Crystal, Symmetry, Method, Remark, Result
CrMnNbNiTi, Cm, r²SCAN, -, cell volume 695.0 Å³; number of formula units Z 10
CsInO₂, R3m, r²SCAN, -, cell volume (hexagonal axes) 206.1 Å³; number of formula units Z 3
tantalum monophosphide (TaP), Pnma, GAM, doubtful: it relaxed to a cell whose proportions differ from the given one's by over 8%, cell volume 114.4 Å³; number of formula units Z 4
Se₃SiTl₂, P-1, GGA-PBEsol, -, cell volume 334.8 Å³; number of atoms in the cell 12